Task: estimate the r²SCAN result for CaRh2Al3 (Cmcm).
Answer: distance to the convex hull 58 meV atom⁻¹, cohesive energy per atom 4.79 eV atom⁻¹, electronic DOS g(EF) 0.38 per eV per atom, γ_band 5.46 mJ/(mol K²) and crystal density 5.00 g/cc

Task: estimate the r²SCAN result for Cu2NiAlS4 (C2).
Answer: distance to the convex hull 32 meV atom⁻¹, cohesive energy per atom 4.13 eV atom⁻¹, electronic DOS g(EF) 0.40 per eV per atom, γ_band 7.52 mJ/(mol K²) and crystal density 3.97 g/cc

Task: estimate the r²SCAN result for tetragonal Ru4TaTi3 (#139).
Answer: distance to the convex hull 1 meV atom⁻¹, cohesive energy per atom 6.64 eV atom⁻¹, electronic DOS g(EF) 0.30 per eV per atom, γ_band 5.60 mJ/(mol K²), crystal density 10.27 g/cc and formation energy E_f calculated with spin–orbit coupling (SOC) -0.743 eV atom⁻¹

Task: estimate the r²SCAN result for tetragonal Cu2MgBa2 (#127).
Answer: distance to the convex hull 108 meV atom⁻¹, cohesive energy per atom 2.68 eV atom⁻¹, electronic DOS g(EF) 0.72 per eV per atom, γ_band 8.45 mJ/(mol K²) and crystal density 4.62 g/cc

Q: What does r²SCAN+rVV10 give for tetragonal GaLaBa (#129)?
A: The distance to the convex hull is 63 meV atom⁻¹, the cohesive energy per atom is 3.56 eV atom⁻¹, the electronic DOS g(EF) is 0.82 per eV per atom, the γ_band is 5.82 mJ/(mol K²) and the crystal density is 5.31 g/cc.

Q: What does r²SCAN give for monoclinic NiP4 (#14)?
A: The distance to the convex hull is 42 meV atom⁻¹, the cohesive energy per atom is 3.86 eV atom⁻¹, the electronic DOS g(EF) is 0.46 per eV per atom, the γ_band is 5.40 mJ/(mol K²) and the crystal density is 4.02 g/cc.

Task: estimate the r²SCAN result for Y2AuZn7 (P-4m2).
Answer: distance to the convex hull 47 meV atom⁻¹, cohesive energy per atom 2.60 eV atom⁻¹, electronic DOS g(EF) 0.51 per eV per atom, γ_band 11.9 mJ/(mol K²), crystal density 7.67 g/cc and formation energy E_f calculated with spin–orbit coupling (SOC) -0.410 eV atom⁻¹

Q: What does r²SCAN give for tetragonal Au4ScLa (#123)?
A: The distance to the convex hull is 87 meV atom⁻¹, the cohesive energy per atom is 4.40 eV atom⁻¹, the electronic DOS g(EF) is 0.45 per eV per atom, the γ_band is 6.42 mJ/(mol K²), the crystal density is 12.82 g/cc and the formation energy E_f calculated with spin–orbit coupling (SOC) is -0.799 eV atom⁻¹.

Q: What does r²SCAN give for orthorhombic SnZn3Ti12 (#47)?
A: The distance to the convex hull is 21 meV atom⁻¹, the cohesive energy per atom is 4.16 eV atom⁻¹, the electronic DOS g(EF) is 0.61 per eV per atom, the γ_band is 22.9 mJ/(mol K²), the crystal density is 5.58 g/cc and the formation energy E_f calculated with spin–orbit coupling (SOC) is -0.167 eV atom⁻¹.

Q: What does r²SCAN+rVV10 give for monoclinic PuAu2Cl6 (#15)?
A: The distance to the convex hull is 77 meV atom⁻¹, the cohesive energy per atom is 3.39 eV atom⁻¹, the electronic DOS g(EF) is 0.47 per eV per atom, the γ_band is 9.90 mJ/(mol K²), the crystal density is 5.79 g/cc and the formation energy E_f calculated with spin–orbit coupling (SOC) is -1.256 eV atom⁻¹.

Task: estimate the r²SCAN result for tetragonal TaTiLaGe2 (#119).
Answer: distance to the convex hull 68 meV atom⁻¹, cohesive energy per atom 5.52 eV atom⁻¹, electronic DOS g(EF) 0.63 per eV per atom, γ_band 7.45 mJ/(mol K²), crystal density 8.24 g/cc and formation energy E_f calculated with spin–orbit coupling (SOC) -0.655 eV atom⁻¹

Task: estimate the r²SCAN result for hexagonal Cu3V2Sb4 (#194).
Answer: distance to the convex hull 37 meV atom⁻¹, cohesive energy per atom 3.56 eV atom⁻¹, electronic DOS g(EF) 0.28 per eV per atom, γ_band 5.94 mJ/(mol K²), crystal density 7.73 g/cc and formation energy E_f calculated with spin–orbit coupling (SOC) -0.088 eV atom⁻¹